Computed values

AM05 predicts that hexagonal SiSn (space group P6_3mc) (ε_biax = +1.5% in the (0001) plane) has a cell volume per atom of 27.6 A^3/atom.